| Crystal | Symmetry | System | Theory | Remark | Result |
|---|---|---|---|---|---|
| Y2Si3O9 | P63/mcm | - | r2SCAN | - | energy of formation -3.4 eV per atom |
| Ba2Ca3Bi2O2 | P-4m2 | - | r2SCAN | - | volume 29 Å³ per atom |
| TmSb | Pm-3m | - | r2SCAN+rVV10 | - | absorption of a small sphere in water (400 to 700 nm) 14 μm²/μm³; absorption of a small sphere in water (700 to 1350 nm) 12 μm²/μm³ |
| glassy As0.05Te0.58S0.37 | - | - | r2SCAN+rVV10 | a learned potential made the glass | harmonic heat capacity (100 K) 0.201 J/(g K); harmonic heat capacity (150 K) 0.232 J/(g K); harmonic heat capacity (200 K) 0.249 J/(g K); harmonic heat capacity (250 K) 0.258 J/(g K); harmonic heat capacity (300 K) 0.263 J/(g K); harmonic heat capacity (400 K) 0.269 J/(g K) |
| SrRu4P3 | P4/mmm | - | r2SCAN | - | energy of formation -0.8 eV per atom |
| LaCuGeN | P4/nmm | - | r2SCAN | - | unscreened plasma energy of free electrons 4.37 eV; least unscreened plasma energy over polarisations 2.20 eV; lowest plasmon 13.33 eV; sunlight absorbed by an opaque piece 54 %; daylight through a 10 nm film 51 %; width of hyperbolic range 0.43 eV |
| Ba2Fe3IrAs4 | P4/nmm | - | r2SCAN+DMFT at 600 K with a fixed double counting, paramagnetic | - | paramagnet's gap by DMFT 0.0 eV; largest instantaneous local moment along one axis by DMFT 2.64 μB; paramagnet's largest lasting local moment along one axis by DMFT 2.34 μB |
| Cu2CdSiTe2S2 | C2 | holes | r2SCAN + SOC | The undoped crystal's own electrons and holes change the coefficient by 10 μV/K or more up to 10¹⁸ per cm³ at 900 K, and the second set's often at heavier doping and lower temperature too. Those values hang on the gap, and on giving electrons and holes the same relaxation time. r2SCAN usually makes a gap too narrow. HSE06 gives these bands a gap of 1.55 eV | Seebeck coefficient at 900 K (doping 1e+18 per cm³) 634 μV/K; Seebeck coefficient at 900 K (doping 1e+19 per cm³) 507 μV/K; Seebeck coefficient at 900 K (doping 1e+20 per cm³) 320 μV/K; Seebeck coefficient at 900 K (doping 1e+21 per cm³) 163 μV/K |
| NiAs-type MnO | P63/mmc | (20-23) facet | r2SCAN+U | - | surface energy 1.1 J/m² |
| TaW2MoN4 | Amm2 | - | PET-MAD-S 1.6 (machine-learned potential) | - | energy of formation -0.5 eV per atom |
| NiSb2 (010) contact on Sr2ZnN2 (001) | - | - | r2SCAN+rVV10 with HSE06 band edges | this method failed a lab check: a barrier's change between two metals on one substrate | electron barrier 0.76 eV; hole barrier 0.86 eV |
| silinaite (NaLiSi2O5·2H2O) | - | electrons | r2SCAN + SOC | - | Seebeck coefficient at 600 K (doping 1e+18 per cm³) -499 μV/K; Seebeck coefficient at 600 K (doping 1e+19 per cm³) -303 μV/K; Seebeck coefficient at 600 K (doping 1e+20 per cm³) -128 μV/K |
| Cs4BiSbO5 | Cm | - | AM05 | - | computed band gap 2.8 eV |
| K4Pa3Si4O17 | C2/m | - | r2SCAN | - | nearest neighbours (Si–O) 1.62 Å; nearest neighbours (Pa–O) 2.10 Å; nearest neighbours (K–O) 2.81 Å |
| Ta2NbMo2 | C2/m | - | r2SCAN | - | mean Bader basin volume (Ta) 16.7 Å³; mean Bader basin volume (Nb) 15.5 Å³; mean Bader basin volume (Mo) 18.0 Å³ |
| LiGaSiSe4 | I-4 | - | r2SCAN+rVV10 | - | computed least direct gap 2.95 eV |